DFT results

## cubic Sr2ScSbO6 (space group Fm-3m)
DFT-HSE06 results
calculated direct gap Eg^dir: 5.91 eV

## monoclinic SrAlTaO5 (space group C2/c)
DFT-HSE06 results
calculated direct gap Eg^dir: 6.14 eV
ρ: 6.01 g cm⁻³
energy above the lowest-energy combination of other phases: 112 meV per atom

## cubic Sr2PtGeO6 (space group Fm-3m)
DFT-HSE06 results
calculated direct gap Eg^dir: 0.98 eV

## orthorhombic GeTe (space group Pnma)
DFT-HSE06 results
calculated direct gap Eg^dir: 0.85 eV

## tetragonal RbAuH2 (space group I4/mcm)
DFT-HSE06 results
calculated direct gap Eg^dir: 3.21 eV

## rhombohedral Ca6WMoO12 (space group R-3)
DFT-HSE06 results
calculated direct gap Eg^dir: 4.19 eV

## hexagonal SiC (space group P63/mmc)
DFT-HSE06 results
calculated direct gap Eg^dir: 1.85 eV
experiment: SiC (cubic, F-43m): smallest direct gap 6.0 eV (300 K)

## ThO(CO3) (space group Amm2)
DFT-HSE06 results
calculated direct gap Eg^dir: 6.53 eV

## tetragonal CsN3 (space group I4/mcm)
DFT-HSE06 results
calculated direct gap Eg^dir: 5.45 eV

## cubic Ba2ScUO6 (space group Fm-3m)
DFT-HSE06 results
calculated direct gap Eg^dir: 3.94 eV

## hexagonal RbGe3NbO9 (space group P-6c2)
DFT-HSE06 results
calculated direct gap Eg^dir: 5.26 eV

## rhombohedral Sr2NF (space group R-3m)
DFT-HSE06 results
calculated direct gap Eg^dir: 2.77 eV

## rhombohedral CaHfO3 (space group R3c)
r²SCANh results
calculated direct gap Eg^dir: 6.23 eV
ρ: 6.83 g cm⁻³
energy above the lowest-energy combination of other phases: 16 meV per atom

## trigonal NaLiGeF6 (space group P312)
r²SCANh results
calculated direct gap Eg^dir: 8.78 eV
ρ: 3.40 g cm⁻³
energy above the lowest-energy combination of other phases: -1 meV per atom

## trigonal Ca5Pb2S2I10 (space group P3m1)
DFT-HSE06 results
calculated direct gap Eg^dir: 2.27 eV

## triclinic CuWO4 (space group P-1)
r²SCAN+rVV10 results
calculated direct gap Eg^dir: 1.15 eV